Within HSE06 + SOC, electrons in LaAgMo2O8 (I-4) is found to have a thermoelectric power (TEP) at 600 K with doping of 1e+18 per cubic centimetre of -695 μV/K, a thermoelectric power (TEP) at 600 K with doping of 1e+19 per cubic centimetre of -496 μV/K, a thermoelectric power (TEP) at 600 K with doping of 1e+20 per cubic centimetre of -299 μV/K and a thermoelectric power (TEP) at 600 K with doping of 1e+21 per cubic centimetre of -112 μV/K.

EuI6Pb2 (R-3m) was studied in HSE06, where its calculated energy band gap equals 2.21 eV.

ScOsGe (P-62m) was studied in r2SCAN, where its unscreened plasma energy ħω_pl equals 2.5 eV, its Fermi velocity vF (rms) equals 0.43 ×10⁶ m/s, its logarithmic average phonon frequency ω_log equals 17 meV, its coupling-weighted RMS phonon energy equals 20 meV, its Eliashberg function moment 2∫ω α²F(ω) dω equals 150 meV² and its phonon energy at 50% of the integrated e-ph coupling strength λ equals 16 meV.

Within LAK, MoNbPd (P4/nmm) (-2% (001) biaxial strain) is found to have a density of states N(E) averaged over approximately EF ± 0.2 eV of 0.579 states/eV per atom.

Ag2BeGeS4 (I-4) was studied in r2SCAN, where its formation enthalpy equals -0.53 eV atom⁻¹.

SrCaSi2P4 (I-4) was studied in r2SCAN, where its energy above the convex hull equals 32 meV/atom, its cohesive energy of the solid equals 4.15 eV atom⁻¹ and its density equals 2.86 g/cm3.

Within r2SCAN, Cu2NbSi4V (P4mm) is found to have a stiffness matrix element C11 of 308 GPa, a stiffness matrix element C12 of 131 GPa, a stiffness matrix element C13 of 100 GPa, a stiffness matrix element C33 of 268 GPa, a stiffness matrix element C44 of 127 GPa and a stiffness matrix element C66 of 145 GPa.

Within LAK, GeY2 (R-3m) is found to have an average volume per atom of 31.3 Å3/atom.